{"formula": "PbMg₄Zn₁₄Sn₃Te₂O₃₂", "sg": "C2, no. 5", "xc": "DFT (r2SCAN)", "shear modulus G [GPa]": 64, "Young's modulus [GPa]": 169}
{"formula": "Sr₂Zn(BO₃)₂", "sg": "C2/m, no. 12", "xc": "DFT (r2SCAN)", "C44 [GPa]": 23.8, "C55 [GPa]": 34.0, "C66 [GPa]": 72.7, "C15 [GPa]": -0.3, "C25 [GPa]": 0.2, "C35 [GPa]": 0.0}
{"formula": "lanthanum tungsten nitride (La₃W₂N₆)", "sg": "I4/mmm, no. 139", "case": "neutral B interstitial, 33-atom cell, chemical potentials of the pure elements", "xc": "r²SCAN+SOC", "remark": "doubtful: it includes the strain energy of another functional's geometry", "defect formation energy [eV]": 1.2}
{"formula": "tantalum arsenide (Ta₂As)", "sg": "Pnnm, no. 58", "case": "(100) surface plane, terminated by half a layer of As over TaAs, Ta, Ta, Ta₂As, Ta, Ta, Ta₂As, Ta, Ta, TaAs and 2 As", "xc": "DFT (r2SCAN)", "electron work function [eV]": 4.3}
{"formula": "Ba3Pt4As4", "sg": "Immm", "xc": "DFT (r2SCAN)", "C11 [GPa]": 169, "C12 [GPa]": 51.6, "C13 [GPa]": 59.9, "C22 [GPa]": 125, "C23 [GPa]": 48.1, "C33 [GPa]": 137}
{"formula": "CdAsP", "sg": "I212121", "xc": "HSE06 with spin–orbit coupling", "intrinsic electrical conductivity in the a direction divided by the relaxation time at 600 K [×10¹⁸ per Ω m s]": 0.00015, "intrinsic electrical conductivity in the a direction divided by the relaxation time at 900 K [×10¹⁸ per Ω m s]": 0.012, "ratio of b-axis electrical conductivity to relaxation time at 600 K without doping [×10¹⁸ per Ω m s]": 3.4e-05, "ratio of b-axis electrical conductivity to relaxation time at 900 K without doping [×10¹⁸ per Ω m s]": 0.0030, "c-axis electrical conductivity per relaxation time σ/τ of the undoped material at 600 K [×10¹⁸ per Ω m s]": 5.3e-05, "c-axis electrical conductivity per relaxation time σ/τ of the undoped material at 900 K [×10¹⁸ per Ω m s]": 0.0047}
{"formula": "rhombohedral CuAlO₂(011̄2)/half-Heusler LiAlSi(110) junction", "xc": "r²SCAN+rVV10", "work of separation (WoS) [J/m²]": 1.23, "closest atomic contact across the interface [Å]": 1.85, "interface dipole potential [eV]": -0.10}
{"formula": "hafnium titanium sulfide (Hf₅TiS₆)", "sg": "P6̄2m, no. 189", "case": "+2% biaxial strain parallel to (0001)", "xc": "PET-OMAD-S (machine-learned potential)", "remark": "without LO-TO splitting", "maximum zone-center phonon frequency (no LO-TO splitting) [cm-1]": 359}